Calculated properties

compound, symmetry, system, functional, result
orthorhombic In5As3S3, #25, -, DFT-HSE06, computed minimum vertical gap between the valence and conduction bands 1.00 eV; computed band-gap energy (incl. SOC) 0.98 eV
monoclinic Na7Co2O6, #15, -, HSEsol, enthalpy of formation -1.40 eV atom⁻¹
monoclinic Ca6S5Te, #12, -, DFT-r2SCAN, volume per atom 24.6 Å³/atom
Mg3Al4O9, P-1, -, DFT-HSE06, volume per atom 9.3 Å³/atom
InGaZnO4, R3m, -1% biaxial strain in the (0001) plane, DFT-PBEsol, "energy relative to the unstrained structure 2.447 meV atom⁻¹; average in-plane normal stress (+ tensile, − compressive) -2.896 GPa"
Cu2CrSe4, I-42m, at 300 K, r2SCAN+rVV10, grain-interior phonon thermal conductivity parallel to a at 100 nm grain size 4.0 W/m-K; b-axis κ_ph within one 100 nm crystallite 4.0 W/m-K; lattice thermal conductivity κ_L of an individual 100 nm crystallite along the c axis 0.74 W/m-K
magnesium metasilicate post-perovskite, -, T = 300 K, DFT-r2SCAN, phonon frequency below which 50% of the heat is carried 194 cm⁻¹; phonon frequency below which 90% of the heat is carried 500 cm⁻¹
monoclinic TlNbO(P2O7), #14, -, DFT-r2SCAN, E_above_hull 5 meV atom⁻¹; cohesive energy 5.57 eV atom⁻¹; crystal density 4.42 g cm⁻³; ΔE_f with SOC -2.382 eV atom⁻¹